| crystal | space group | functional | E<sub>hull</sub> [meV/atom] | cohesive energy E<sub>c</sub> [eV atom⁻¹] | density of states at the Fermi level [per eV per atom] | bare linear specific-heat coefficient γ<sub>b</sub> [mJ/(mol K²)] | theoretical density [g/cc] | formation energy per atom including spin-orbit coupling [eV atom⁻¹] |
|---|---|---|---|---|---|---|---|---|
| Nb<sub>3</sub>Rh<sub>3</sub>Pt<sub>2</sub> | Pmmm | DFT-r2SCAN | 33 | 6.49 | 0.57 | 10.80 | 13.2 | -0.611 |
| CrIrSe<sub>4</sub> | P2<sub>1</sub>/c | DFT-r2SCAN | 124 | 3.89 | 0.39 | 5.52 | 8.41 | -0.435 |